First-principles data

According to r²SCAN, SrMg4AgIn2 (space group R-3m) has a Sr 4d projected DOS at the Fermi level (states/eV per Sr atom) of 0.55, an Ag 4d projected DOS at the Fermi level (states/eV per Ag atom) of 0.018, an In 5s projected DOS at the Fermi level (states/eV per In atom) of 0.029 and an In 5p projected DOS at the Fermi level (states/eV per In atom) of 0.38.
According to r²SCAN, ordered Hf₀.₂Zr₀.₈N (space group #87) has a Hf 5d projected DOS at the Fermi level (states/eV per Hf atom) of 0.35, a Zr 4d projected DOS at the Fermi level (states/eV per Zr atom) of 0.54 and a N 2p projected DOS at the Fermi level (states/eV per N atom) of 0.11.
At the r²SCAN level, La₂RhPd₃Ga₄ intermetallic (space group #115) shows a La 5d projected DOS at the Fermi level (states/eV per La atom) of 0.90, a La 4f projected DOS at the Fermi level (states/eV per La atom) of 0.11, a Rh 4d projected DOS at the Fermi level (states/eV per Rh atom) of 0.61, a Pd 4d projected DOS at the Fermi level (states/eV per Pd atom) of 0.25, a Ga 4s projected DOS at the Fermi level (states/eV per Ga atom) of 0.051 and a Ga 4p projected DOS at the Fermi level (states/eV per Ga atom) of 0.63.
According to r²SCAN, Fe₄Rh intermetallic (space group #139) has a Fe 3d projected DOS at the Fermi level (states/eV per Fe atom) of 0.36 and a Rh 4d projected DOS at the Fermi level (states/eV per Rh atom) of 0.15.
At the r²SCAN level, Ca5Rh2Ag (space group I4/mcm) shows a Ca 3d projected DOS at the Fermi level (states/eV per Ca atom) of 0.32, a Rh 4d projected DOS at the Fermi level (states/eV per Rh atom) of 0.38 and an Ag 4d projected DOS at the Fermi level (states/eV per Ag atom) of 0.017.
At the r²SCAN level, ScMnB4 (space group Pbam) shows a Sc 3d projected DOS at the Fermi level (states/eV per Sc atom) of 0.31, a Mn 3d projected DOS at the Fermi level (states/eV per Mn atom) of 0.75 and a B 2p projected DOS at the Fermi level (states/eV per B atom) of 0.099.
At the r²SCAN level, PdZn₂Al₆ intermetallic (space group #71) shows a Pd 4d projected DOS at the Fermi level (states/eV per Pd atom) of 0.063, a Zn 3d projected DOS at the Fermi level (states/eV per Zn atom) of 0.011 and an Al 3p projected DOS at the Fermi level (states/eV per Al atom) of 0.27.
At the r²SCAN level, Fe₂Co₃ intermetallic (space group #166) shows a Fe 3d projected DOS at the Fermi level (states/eV per Fe atom) of 0.26 and a Co 3d projected DOS at the Fermi level (states/eV per Co atom) of 0.51.
At the r²SCAN level, ZrPd₂Pt₅ intermetallic (space group #139) shows a Zr 4d projected DOS at the Fermi level (states/eV per Zr atom) of 0.17, a Pd 4d projected DOS at the Fermi level (states/eV per Pd atom) of 1.16 and a Pt 5d projected DOS at the Fermi level (states/eV per Pt atom) of 1.11.
According to r²SCAN, VMn₄Co₁₀Ga₅ intermetallic (space group #166) has a V 3d projected DOS at the Fermi level (states/eV per V atom) of 0.59, a Mn 3d projected DOS at the Fermi level (states/eV per Mn atom) of 0.46, a Co 3d projected DOS at the Fermi level (states/eV per Co atom) of 0.56, a Ga 4s projected DOS at the Fermi level (states/eV per Ga atom) of 0.024 and a Ga 4p projected DOS at the Fermi level (states/eV per Ga atom) of 0.17.
At the r²SCAN level, La3ZnIn3 (space group C2/m) shows a La 5d projected DOS at the Fermi level (states/eV per La atom) of 0.83, a La 4f projected DOS at the Fermi level (states/eV per La atom) of 0.064, a Zn 3d projected DOS at the Fermi level (states/eV per Zn atom) of 0.008, an In 5s projected DOS at the Fermi level (states/eV per In atom) of 0.016 and an In 5p projected DOS at the Fermi level (states/eV per In atom) of 0.31.
At the r²SCAN level, InSn3 (space group Immm) shows an In 5s projected DOS at the Fermi level (states/eV per In atom) of 0.095, an In 5p projected DOS at the Fermi level (states/eV per In atom) of 0.26, a Sn 5s projected DOS at the Fermi level (states/eV per Sn atom) of 0.062 and a Sn 5p projected DOS at the Fermi level (states/eV per Sn atom) of 0.36.
At the r²SCAN level, SmMgGa intermetallic (space group #189) shows a Sm 5d projected DOS at the Fermi level (states/eV per Sm atom) of 0.20, a Ga 4s projected DOS at the Fermi level (states/eV per Ga atom) of 0.002 and a Ga 4p projected DOS at the Fermi level (states/eV per Ga atom) of 0.077.
According to r²SCAN, CaCoIr intermetallic (space group #74) has a Ca 3d projected DOS at the Fermi level (states/eV per Ca atom) of 0.17, a Co 3d projected DOS at the Fermi level (states/eV per Co atom) of 0.54 and an Ir 5d projected DOS at the Fermi level (states/eV per Ir atom) of 0.73.
According to r²SCAN+rVV10, La₆GeAs₃S₂ (space group #12) has a S 3p projected DOS at the Fermi level (states/eV per S atom) of 0.031.
At the r²SCAN level, La3Ti2N6 (space group I4/mmm) shows a La 5d projected DOS at the Fermi level (states/eV per La atom) of 0.045, a La 4f projected DOS at the Fermi level (states/eV per La atom) of 0.045, a Ti 3d projected DOS at the Fermi level (states/eV per Ti atom) of 0.054 and a N 2p projected DOS at the Fermi level (states/eV per N atom) of 0.36.